At the HISS level, Ga1 In1 P1 Sb1 [P3m1] (shear strain of +2.25% between the [0001] and [1-100] directions) shows a calculated bandgap energy of 0.9 eV.
At the HSE06 level, Ni2 O16 P4 Sr2 Zn1 [P1] shows a calculated bandgap energy of 1.4 eV.
According to B3LYP, C2F3N [P21/c] (at 1.5 GPa) has a calculated bandgap energy of 8.8 eV.
According to HSE06, Co6 O25 Sr12 Zn2 [C2/m] has a calculated bandgap energy of 1.4 eV.